Within r2SCAN, ZnFe2Mn [P4/mmm, #123] is found to have a density of 7.45 g/cm³.